DFT results

At the DFT (PBEsol) level, As1 Nb2 P3 Ta2 (Pmm2) shows a density of states within about 0.2 eV of the Fermi level of 0.110 states/eV per atom, a shear modulus (Hill average) of 115.5 GPa, a Young's modulus (Hill average) of 291.6 GPa, a Poisson's ratio (Hill average) of 0.262, a longitudinal speed of sound in a polycrystal of 6.190 km/s and a transverse speed of sound in a polycrystal of 3.515 km/s. According to r²SCAN+rVV10, MnPS3 (manganese thiophosphate) (R-3) (calculated at 600 K) has a frequency below which heat is carried in 100 nm grains (50%) of 58 cm-1 and a frequency below which heat is carried in 100 nm grains (90%) of 112 cm-1. According to r²SCAN+rVV10, Ba2ZnAsN (P21/m) has an elastic constant (C46) of -0.2 GPa. At the DFT (PBEsol) level, Ag1 Al2 Cu1 Te4 (I-42m) shows a hole mass (harmonic mean over directions) of 0.204 m_e, a shear modulus (Hill average) of 20.55 GPa, a Young's modulus (Hill average) of 54.74 GPa, an elastic constant C11 of 71.54 GPa and an elastic constant C12 of 46.64 GPa. According to r2SCAN meta-GGA, Cu2Ag7 (I4/mmm) has a nearest neighbours (Cu–Cu) of 2.45 Å, a nearest neighbours (Cu–Ag) of 2.69 Å and a nearest neighbours (Ag–Ag) of 2.90 Å. According to r²SCANh, Ag1 Lu11 O28 Ta4 (P1) (non-spin-polarized) has a computed band gap of 1.8 eV. According to r²SCAN+rVV10, PbC2O4·2H2O (Pnma) has a field gradient Vzz (Pb) of -4.58 ×10²¹ V/m², a field gradient's asymmetry (Pb) of 0.99, a field gradient Vzz (C) of 3.87 ×10²¹ V/m² and a field gradient's asymmetry (C) of 0.28. According to MS-PBEl, CaCu2Si2N (I4/mmm) has a formation energy of -0.4 eV/atom. At the MACE-MPA-0 (machine-learned potential) level, a substitutional Bi impurity at the Ge site (next to 3 Hf and 6 Ru) in Ge1 Hf1 Ru1 (Cc) (1 out of 12) shows a substitution energy of 2.0 eV. According to r2SCAN meta-GGA, Ca3 Ce2 Hf1 P6 (C2/m) has a mean Bader charge (Ca) of 1.45 e, a mean Bader charge (Ce) of 1.71 e, a mean Bader charge (Hf) of 1.98 e and a mean Bader charge (P) of -1.62 e. At the SevenNet-l3i5 (machine-learned potential) level, YSe (yttrium monoselenide) (F-43m) shows a formation energy of -1.3 eV/atom. At the r2SCAN meta-GGA level, Dy1 Rh3 Si2 (P6/mmm) shows a plasma frequency of 4.96 eV, a rms Fermi velocity of 7.96 ×10⁵ m/s, a resistivity times mean free path of 17.2 ×10⁻¹⁶ Ω m², a lowest plasma frequency of 2.82 eV, a highest plasma frequency of 7.60 eV and a resistivity times mean free path along best axis of 8.03 ×10⁻¹⁶ Ω m². At the r²SCAN+rVV10 level, the neutral Se vacancy in ordered GeSe0.25S0.75 (P-1) (Se-rich) shows a unrelaxed formation energy of 2.82 eV and a change of net moment of 0.0 μB. According to r2SCAN meta-GGA, Ba3 In2 Zn1 (Cmmm) has a mean Bader basin volume (Ba) of 31.4 Å³, a mean Bader basin volume (Zn) of 38.3 Å³ and a mean Bader basin volume (In) of 45.0 Å³. At the r2SCAN meta-GGA level, Au1 Sr5 Zn2 (I4/mcm) shows a shear modulus of 11.3 GPa, a Young's modulus of 29.3 GPa, a Poisson ratio of 0.30, a density of 4.60 g/cm³, a hydrostatic bulk modulus of 25.0 GPa and a universal anisotropy index of 0.01. According to r²SCAN+rVV10, UBi2 (uranium dibismuthide) (P4/nmm) has a states at the Fermi level of 0.63 per eV per atom. At the r2SCAN meta-GGA level, the (11-21) surface of ScMnSi (P-62m) shows an adsorption energy of whole CH4 in r2SCAN of -0.25 eV. According to SevenNet-0 (machine-learned potential), O1 Ta6 (C2/m) ((001)-plane biaxial strain: -1.2%) has an energy relative to the unstrained cell of 2.206 meV/atom and a mean in-plane stress, positive in tension of -1.838 GPa. According to r²SCAN+rVV10, the Nb5N6(0001) [P6_3/mcm]/MgB2(0001) [P6/mmm] interface has a work of separation of 3.47 J/m², a shortest distance across of 2.53 Å and a contact potential of -2.52 eV. According to r2SCAN meta-GGA, At1 Bi1 Na2 O6 (P2_1/c) has a formation energy of -1.1 eV/atom. At the PET-OMat-S (machine-learned potential) level, As1 H1 In1 Rb1 (P3m1) shows a lowest optical phonon at the zone centre (negative if imaginary) of 64.23 cm⁻¹. According to r2SCAN meta-GGA, Cs1 H2 O8 P2 Sc1 (P2_1/c) has an elastic constant (C44) of 33.1 GPa, an elastic constant (C55) of 25.2 GPa, an elastic constant (C66) of 39.0 GPa, an elastic constant (C15) of -4.4 GPa, an elastic constant (C25) of -7.5 GPa and an elastic constant (C35) of 3.4 GPa. At the r2SCAN meta-GGA level, C1 Co2 Mg1 Rh1 (P4/mmm) shows a shear modulus of 92.9 GPa, a Young's modulus of 236 GPa, a Poisson ratio of 0.27, a density of 7.29 g/cm³, a hydrostatic bulk modulus of 171 GPa and a universal anisotropy index of 0.38. At the r²SCAN with HSE06 band edges level, Er on Ti's site in baddeleyite-type TiO2 (P21/c) (in the growth that favours it most) shows a formation energy with Fermi level in mid gap of 1.54 eV. According to r²SCAN+rVV10 with HSE06 band edges, a Te self-interstitial in tetradymite (Bi2Te2S) (remark: further charges may be stable) has a unpaired electrons (charge +4) of 0.00, a unpaired electrons (charge +1) of 1 and a unpaired electrons (charge 0) of 0.00. At the r2SCAN meta-GGA level, a (100) slab of Bi6 Mg1 Nb3 O18 (P1) (outermost layer O, subsurface Bi, from the bulk band edges) shows a surface electron affinity of 5.5 eV. At the SG4 level, Cu2SnS2Te (Imm2) shows a lowest optical phonon at the zone centre (negative if imaginary) of 50.42 cm⁻¹. According to r²SCAN+rVV10 with HSE06 band edges, a substitutional Fe impurity at the Hf site in HfS2 (hafnium(IV) sulfide) (R-3m) has a transition level above valence band (+1/0) of 0.35 eV, a transition level below conduction band (+1/0) of 1.43 eV, a transition level above valence band (0/-1) of 0.62 eV, a transition level below conduction band (0/-1) of 1.15 eV, a transition level above valence band (-1/-2) of 1.56 eV and a transition level below conduction band (-1/-2) of 0.22 eV. At the r²SCAN+rVV10 level, the Pd(100) [Fm-3m]/BaZrO3(100) [Pm-3m] interface shows a shortest distance across of 2.17 Å and an interface dipole of 1.16 eV. According to r2SCAN meta-GGA, Al7 Cu2 Sr3 (R-3m) has a permittivity at 633 nm (ε1) of -6.9 and a permittivity at 633 nm (ε2) of 21. According to r2SCAN meta-GGA, Ca2 Ga1 P2 Rh5 (P4/mbm) has an electrons per atom (filled shells, Rh 4d) of 8.4, a band centre from the Fermi level (filled shells, Rh 4d) of -2.98 eV, an electrons per atom (filled shells, Ga 4s) of 1.2, a band centre from the Fermi level (filled shells, Ga 4s) of -7.09 eV, an electrons per atom (filled shells, Ga 4p) of 2.4 and a band centre from the Fermi level (filled shells, Ga 4p) of -3.08 eV. According to r2SCAN meta-GGA, a (001) slab of Ga1 La1 Ni2 (Pmma) (non-spin-polarized) has a surface energy of 0.7 J/m2.